Simulation summary

According to r2SCAN, Zr2ZnGa3 (R-3m) has an unscreened Drude ħω_p of 3.14 eV, a minimum unscreened plasma energy over polarizations of 3.05 eV, a lowest-energy plasmon of 15.79 eV, a solar-weighted absorptance of an optically thick sample of 46 %, a visible light transmittance of a 10 nm film of 18 % and an energy width ΔE of the hyperbolic window of 0.00 eV.
At the r2SCAN level, ScNiAlN (P4/nmm) shows an unscreened Drude ħω_p of 4.25 eV, a minimum unscreened plasma energy over polarizations of 3.46 eV, a lowest-energy plasmon of 12.02 eV, a solar-weighted absorptance of an optically thick sample of 50 %, a visible light transmittance of a 10 nm film of 38 % and an energy width ΔE of the hyperbolic window of 0.00 eV.
At the r2SCAN level, RuRh2Pd (R-3m) shows an unscreened Drude ħω_p of 7.71 eV, a minimum unscreened plasma energy over polarizations of 6.17 eV, a lowest-energy plasmon of 9.10 eV, a plasmonic quality factor −ε1/ε2 at 633 nm of 1.1, a solar-weighted absorptance of an optically thick sample of 18 % and a visible light transmittance of a 10 nm film of 11 %.
At the r2SCAN level, Ca5Zn4In (P4/mmm) shows an unscreened Drude ħω_p of 5.90 eV, a minimum unscreened plasma energy over polarizations of 5.36 eV, a lowest-energy plasmon of 11.51 eV, a plasmonic quality factor −ε1/ε2 at 633 nm of 0.28, a solar-weighted absorptance of an optically thick sample of 31 % and a visible light transmittance of a 10 nm film of 36 %.
According to r2SCAN, Sc4NiZnGa2 (R-3m) has an unscreened Drude ħω_p of 3.33 eV, a lowest-energy plasmon of 13.81 eV, a solar-weighted absorptance of an optically thick sample of 49 %, a visible light transmittance of a 10 nm film of 25 %, an energy width ΔE of the hyperbolic window of 0.00 eV and an average imaginary part of the interband relative permittivity (800–2500 nm) of 22.
According to r2SCAN, BaPt2Sn2 (P4/nmm) has an unscreened Drude ħω_p of 4.31 eV, a minimum unscreened plasma energy over polarizations of 2.84 eV, a lowest-energy plasmon of 11.83 eV, a plasmonic quality factor −ε1/ε2 at 633 nm of 0.75, a solar-weighted absorptance of an optically thick sample of 38 % and a visible light transmittance of a 10 nm film of 37 %.
At the r2SCAN level, Ca3CuAg (P21/m) shows an unscreened Drude ħω_p of 3.53 eV, a minimum unscreened plasma energy over polarizations of 3.20 eV, a lowest-energy plasmon of 9.10 eV, a plasmonic quality factor −ε1/ε2 at 633 nm of 1.6, a solar-weighted absorptance of an optically thick sample of 28 % and a visible light transmittance of a 10 nm film of 51 %.
According to r2SCAN, ordered Hf0.25Ti0.75N (Cmmm) has an unscreened Drude ħω_p of 6.98 eV, a minimum unscreened plasma energy over polarizations of 6.78 eV, a lowest-energy plasmon of 2.82 eV, a width of the transparent window on the high-energy side of the plasmon of 0.00 eV, a plasmonic quality factor −ε1/ε2 at 633 nm of 3.7 and a solar-weighted absorptance of an optically thick sample of 22 %.
At the r2SCAN level, MgIr5Al4 (P4/mmm) shows an unscreened Drude ħω_p of 5.19 eV, a minimum unscreened plasma energy over polarizations of 4.84 eV, a lowest-energy plasmon of 23.92 eV, a solar-weighted absorptance of an optically thick sample of 46 %, a visible light transmittance of a 10 nm film of 31 % and an energy width ΔE of the hyperbolic window of 0.00 eV.
At the r2SCAN level, Ca3Ag4Au4 (Immm) shows an unscreened Drude ħω_p of 4.22 eV, a minimum unscreened plasma energy over polarizations of 3.83 eV, a lowest-energy plasmon of 7.90 eV, a plasmonic quality factor −ε1/ε2 at 633 nm of 0.94, a solar-weighted absorptance of an optically thick sample of 32 % and a visible light transmittance of a 10 nm film of 36 %.
At the r2SCAN level, SrC8 (Fddd) shows an unscreened Drude ħω_p of 4.91 eV, a minimum unscreened plasma energy over polarizations of 1.72 eV, a lowest-energy plasmon of 3.46 eV, a width of the transparent window on the high-energy side of the plasmon of 0.44 eV, a plasmonic quality factor −ε1/ε2 at 633 nm of 2.1 and a solar-weighted absorptance of an optically thick sample of 35 %.
At the r2SCAN level, Ba4Nb4O11 (P4/mmm) shows an unscreened Drude ħω_p of 3.63 eV, a minimum unscreened plasma energy over polarizations of 1.85 eV, a lowest-energy plasmon of 2.35 eV, a width of the transparent window on the high-energy side of the plasmon of 1.44 eV, a plasmonic quality factor −ε1/ε2 at 633 nm of 1.0 and a solar-weighted absorptance of an optically thick sample of 46 %.
At the r2SCAN level, ThCoC2 (Amm2) shows an unscreened Drude ħω_p of 3.02 eV, a minimum unscreened plasma energy over polarizations of 2.62 eV, a lowest-energy plasmon of 16.03 eV, a solar-weighted absorptance of an optically thick sample of 55 %, a visible light transmittance of a 10 nm film of 27 % and an energy width ΔE of the hyperbolic window of 0.00 eV.
According to r2SCAN, SrPtGe3 (I4mm) has an unscreened Drude ħω_p of 4.79 eV, a minimum unscreened plasma energy over polarizations of 4.19 eV, a lowest-energy plasmon of 14.41 eV, a solar-weighted absorptance of an optically thick sample of 42 %, a visible light transmittance of a 10 nm film of 30 % and an energy width ΔE of the hyperbolic window of 0.00 eV.
According to r2SCAN, Sc2Zn2Ge3 (C2/m) has an unscreened Drude ħω_p of 3.03 eV, a minimum unscreened plasma energy over polarizations of 2.33 eV, a lowest-energy plasmon of 15.68 eV, a solar-weighted absorptance of an optically thick sample of 47 %, a visible light transmittance of a 10 nm film of 24 % and an energy width ΔE of the hyperbolic window of 0.00 eV.
At the r2SCAN+rVV10 level, Au4Sn2Bi3 (C2/m) shows an unscreened Drude ħω_p of 6.99 eV, a minimum unscreened plasma energy over polarizations of 6.82 eV, a lowest-energy plasmon of 10.16 eV, a plasmonic quality factor −ε1/ε2 at 633 nm of 1.3, a solar-weighted absorptance of an optically thick sample of 17 % and a visible light transmittance of a 10 nm film of 16 %.